First-principles data

Lu4Ba3O9 (space group R32, no. 155), Lu 4d core electrons, reference: lutetium, in space group 194 | r2SCAN | core-level shift: -1.70 eV | initial-state term of the binding energy shift ΔEB: -3.57 eV | screening correction to the initial-state core-level shift: 1.87 eV
Bi4SnS7 (space group P-3m1, no. 164) | SCAN+rVV10 | CBM effective mass: 0.24 m_0
In3AlAsSb3 (space group Cm, no. 8) | rSCAN (remark: doubtful: it includes the strain energy of another functional's geometry) | energy of mixing ΔE_mix (reference states: In4AsSb3 and Al4AsSb3, both in space group I-42m): 2.612 meV atom⁻¹
Au6Ag2Mn (space group C2/m, no. 12) | r2SCAN | total magnetic moment per atom: 0.49 Bohr magnetons per atom